First-principles data

* PtNiAs₂ (P3̄m1): SevenNet-0 (machine-learned potential) formation enthalpy -0.29 eV/atom
* Ac₂H₅ (I4₁/amd): r²SCAN reflectivity (450 nm) 15 %, reflectivity (550 nm) 24 %, reflectivity (633 nm) 27 %, reflectivity (650 nm) 27 %